Computed values

Crystal  Space group  Theory  Transmittance of daylight through a film 10 nm thick [%]  Plasmonic quality −ε1/ε2 at 633 nm  Reflectance at 633 nm [%]  Contrast of the reflectance between polarisations at 633 nm [points]  Mean ε2 of the transitions between bands from 800 to 2500 nm  Mean absorption of a small sphere in water from 700 to 1350 nm [μm² per μm³]
HfTeS  P3m1  r2SCAN+rVV10  45  0.13  54  31  5.6  1.5